Calculated properties

Compound, Symmetry, Theory, Net magnetic moment [μB/formula unit]
La2Sn2O7, P-1, r2SCAN, 0.00